First-principles data

## Zr4AuIn3 [P4/mmm, no. 123], Ta_Zr (next to 8 In and 4 Zr), 1 out of 16
DFT (r2SCAN) results
a-axis lattice constant: 3.126 Å
cell parameter along the c axis: 17.30 Å
mean distance between the dopant and its 12 nearest neighbours: 3.105 Å
lattice volume change on a per-atom basis: -0.909 %

## high-pressure clinoenstatite (MgSiO3) [C2/c], B substituting for Si, 1 in 8
hybrid DFT (HSE06) results
a-axis lattice constant: 9.302 Å
b lattice parameter: 8.858 Å
cell parameter along the c axis: 4.948 Å
mean distance between the dopant and its 4 nearest neighbours: 1.495 Å
lattice volume change on a per-atom basis: -2.185 %

## Ag4V2O7 [Pbca, no. 61]
DFT (LDA) results
remark: it relaxed far from the starting structure
a-axis lattice constant: 11.072 Å
b lattice parameter: 12.906 Å
cell parameter along the c axis: 18.531 Å

## hexagonal H4NF
hybrid DFT (HSE06) results
a-axis lattice constant: 4.418 Å
cell parameter along the c axis: 7.168 Å
density ρ: 1.015 g/cm³
average nearest-neighbour interatomic distance: 1.143 Å
smallest first-neighbour distance of nitrogen: 1.040 Å
maximum first-shell bond length around nitrogen: 1.041 Å
experiment: a = 4.439, c = 7.165 Å (wurtzite, 298 K), density = 1.009 g/cm³ (solid, 298 K, hexagonal)